Computed values

KGe3AsP2 (No. 26)
functional: the Wannier-Mott model (on r2SCAN's masses and permittivity)
remark: by the Wannier-Mott model
calculated binding energy of the exciton associated with the optical gap: 0.07 eV